Computed values

oP10-CrB$_{4}$, (1 0 1) surface plane, outermost layer B, subsurface B and Cr by DFT-r2SCAN => workfunction 5.27 eV
Fe-Ni compound Fe$_{5}$Ni$_{3}$ [No. 65], (2 2 1) surface plane by DFT-r2SCAN => fluorine adsorption energy calculated with the r²SCAN functional -1.245 eV
BiCrS$_{3}$ (bismuth chromium sulfide) [No. 11] by r2SCAN+rVV10 => hull distance 102 meV per atom, cohesive energy 3.76 eV per atom, ρ 5.41 g/cc, formation enthalpy with spin-orbit coupling -0.606 eV per atom
W2SeS3 [Pm], Nb on W's site, site 1a at 0 0 0 by DD-RSH-CAM => acceptor ionization energy (0/−) 0.10 eV, E$_{c}$ − ε(0/−) 1.47 eV
ZrWSSe$_{3}$ [No. 156] by r2SCAN+rVV10 => lowest zone-center optical phonon frequency (negative if imaginary) 21.12 1/cm
Cs$_{4}$NaHf$_{3}$H$_{2}$F$_{19}$ [No. 11] by DFT-r2SCAN => electron mass parallel to the b-axis 4.6 m₀, electron m* at 4° relative to the a axis 4.7 m₀, electron effective mass along a direction 4° from the reciprocal axis c* 6.1 m₀
CaMg$_{2}$SbAs [No. 156], at 300 K by r2SCAN+rVV10 => lattice component of thermal conductivity (κ$_{l}$) 4.5 W m-1 K-1, isotopically pure lattice thermal conductivity 4.6 W m-1 K-1, polycrystalline lattice thermal conductivity (100 nm grain size) 3.0 W m-1 K-1, lattice thermal diffusivity 3.0 mm²/s, volumetric heat capacity at constant volume 1.52 MJ/(m³ K), heat-capacity-weighted anharmonic linewidth (% of frequency) 1.3
CrMoO$_{3}$ (chromium molybdenum oxide) [No. 148] by r2SCAN+U => K/G 2.38, longitudinal elastic wave velocity (v$_{l}$) 7.44 km/s, shear wave velocity 3.86 km/s, Debye-averaged speed of sound 4.32 km/s, Debye temperature T$_{D}$ 582 K, κ$_{min}$ 1.7 W m-1 K-1